With r²SCAN, we obtain for a dilute Zn solute in Mo5C2 (C2/c) a solution enthalpy ΔH_sol of zinc of 1.04 eV, a solution energy of Zn at the solubility limit of 1.14 eV and a ΔV per Zn atom of -0.5 Å^3.